DFT results

Calculations on a pair made of the H interstitial and a missing O atom in C-type scandium oxide with PBE0 yield a binding energy Eb (energy cost of separating the pair) for (V_O-H_i)^3+ from V_O^2+ + H_i^+ of -0.35 eV and a binding energy Eb (energy cost of separating the pair) for (V_O-H_i)^- from V_O^0 + H_i^- of 0.25 eV.